{"compound": "scheelite calcium wolframate", "method": "PBE+D3", "calculated direct band gap [eV]": 4.10}